Computed values

Within DFT-r2SCAN, amorphous Ni-B (36 at.% B, balance Ni) (remark: a learned potential made the glass; this method failed its lab check) is found to have a total thermal conductivity κ_tot at 100 K of 2.28 W/(m K), a total thermal conductivity κ_tot at 150 K of 3.28 W/(m K), a total thermal conductivity κ_tot at 200 K of 4.23 W/(m K), a total thermal conductivity κ_tot at 250 K of 5.16 W/(m K), a total thermal conductivity κ_tot at 400 K of 7.87 W/(m K) and a total thermal conductivity κ_tot at 500 K of 9.64 W/(m K).
Within DFT-r2SCAN, amorphous W50B40Ta10 (remark: a learned potential made the glass; this method failed its lab check) is found to have a total thermal conductivity κ_tot at 600 K of 9.06 W/(m K).
amorphous W80Si20 was studied in DFT-r2SCAN (remark: a learned potential made the glass; this method failed its lab check), where its total thermal conductivity κ_tot at 600 K equals 9.68 W/(m K).
amorphous Zr-Ir-Ta (26 at.% Ir and 17 at.% Ta, balance Zr) was studied in DFT-r2SCAN (remark: a learned potential made the glass; this method failed its lab check), where its total thermal conductivity κ_tot at 600 K equals 9.76 W/(m K).
Within DFT-r2SCAN, amorphous Ni-Ir-N-Si (29 at.% Ir, 13 at.% N and 5 at.% Si, balance Ni) (remark: a learned potential made the glass; this method failed its lab check) is found to have a total thermal conductivity κ_tot at 600 K of 12.1 W/(m K).